According to PET-OMat-S (machine-learned potential), Sc₃Tl₂InTe₆ (C2/m) has a unit-cell volume (Z = 2) of 765.0 Å³ and a volume per atom of 31.88 Å³.
At the r²SCAN level, NaBe₄Sb₃ (R3̄m) shows a volume of the conventional unit cell (hexagonal axes) of 488.2 Å³ and a number of atoms in the cell of 24.
At the r2SCAN+rVV10 level, Cs₂HfTe₆ (R32) shows a unit cell volume (hexagonal axes, 27 atoms) of 1231 Å³.
According to LDA, AuGaSe2O8 (C2/m) has a unit cell volume of 342.5 Å³ and a number of atoms in the cell of 24.
According to MACE-MPA-0+D3(BJ) (machine-learned potential), As₂S₃ (P1̄) has a unit cell volume of 481.6 Å³, a number of formula units Z of 4 and a volume per atom of 24.08 Å³.
According to r²SCAN, LaYGa₂O₆ (C2/c) has a conventional cell volume of 558.4 Å³ and a number of atoms in the cell of 40.
At the PET-MAD-S 1.6 (machine-learned potential) level, Pb₃ZnSeTe₃ (R3m) shows a unit-cell volume (hexagonal axes) of 947.9 Å³ and a number of formula units Z of 3.
At the r²SCAN level, CdGa₂SnAs₄ (I4̄2m) shows a unit cell volume (16 atoms) of 407.0 Å³.
At the PET-MAD-S 1.6 (machine-learned potential) level, Ba₄SrCa₃Te₈ (R3̄m) shows a volume of the unit cell (hexagonal axes) of 1847 Å³ and a number of formula units Z of 3.
According to PET-OMat-S (machine-learned potential), BaMnO₃ (R3m) has a unit cell volume (hexagonal axes, Z = 9) of 614.5 Å³.
According to GGA-PBEsol, MgCdTe₂ (P4̄m2) has a unit cell volume of 270.1 Å³ and a number of formula units Z of 2.
At the PBEsol+D3(BJ) level, Ga4P3As (P3m1) shows a volume of the conventional unit cell of 165.2 Å³, a number of formula units Z of 1 and a volume per atom of 20.66 Å³.
At the r2SCAN+rVV10 level, HfCuGeAs (P4/nmm) shows a conventional cell volume of 129.4 Å³ and a number of atoms in the cell of 8.
According to HSE03, Sc₂Te (P4/nmm) (remark: doubtful: it relaxed to a cell whose proportions differ from the given one's by over 8%) has a unit cell volume of 159.4 Å³, a number of atoms in the cell of 6 and a volume per atom of 26.57 Å³.
According to MACE-MPA-0 (machine-learned potential), MnFe6Pd (P4/mmm) has a volume of the conventional unit cell of 99.57 Å³ and a number of atoms in the cell of 8.
At the r²SCAN level, NaRh3Ga2 (P6/mmm) shows a unit cell volume of 101.3 Å³ and a number of formula units Z of 1.
According to GGA-PBEsol, Cd6BeS7 (R3m) has a volume of the conventional unit cell (hexagonal axes) of 973.8 Å³, a number of formula units Z of 3 and a volume per atom of 23.18 Å³.
At the r²SCAN level, Zr₅Al (Cmmm) shows a unit cell volume of 262.1 Å³ and a number of formula units Z of 2.
According to r²SCAN, Na₃Ba₃Au₂ (P6̄2m) has a unit cell volume (Z = 1) of 298.8 Å³.
According to r²SCAN, Ca₃Ru₄Ge₄ (I4̄3m) has a cell volume (22 atoms) of 431.9 Å³.
At the r2SCAN+rVV10 level, CdGaSbTe (R3m) shows a cell volume (hexagonal axes, Z = 3) of 376.7 Å³ and a volume per atom of 31.39 Å³.
At the LAK level, Ba2Sr2IrS6 (R32) shows a cell volume (hexagonal axes) of 1744 Å³ and a number of formula units Z of 6.
According to PET-OMat-S (machine-learned potential), HfThCl₈ (I4̄m2) has a unit-cell volume (20 atoms) of 518.0 Å³.
According to r2SCAN+rVV10+SOC, Ba2MgTe2Cl2 (I4/mmm) has a conventional cell volume of 499.1 Å³, a number of atoms in the cell of 14 and a volume per atom of 35.65 Å³.
At the r²SCAN level, Ti₂WRuN₄ (P6̄m2) shows a unit-cell volume (8 atoms) of 79.54 Å³.
According to r²SCAN, CuRh4Ti5 (P4/mmm) has a unit-cell volume (10 atoms) of 146.5 Å³.
According to PET-OMAD-S (machine-learned potential), Ir₅B₄ (P6₃/mmc) has a unit cell volume (Z = 2) of 197.5 Å³.
According to r²SCAN, TaW (Cmmm) has a cell volume V of 67.12 Å³, a number of atoms in the cell of 4 and a volume per atom of 16.78 Å³.
According to SCAN, HfGeO₄ (P4̄m2) has a unit cell volume of 62.42 Å³ and a number of formula units Z of 1.
At the rVV10 level, SnGeSb4Te8 (Cm) shows a volume of the unit cell of 940.0 Å³ and a number of formula units Z of 2.
According to PET-OMat-S (machine-learned potential), KPtS6I (P-31c) has a unit-cell volume of 512.2 Å³ and a number of formula units Z of 2.
According to r²SCAN, Na5Mn6Sb4As2 (Cm) has a unit-cell volume of 824.5 Å³ and a number of atoms in the cell of 34.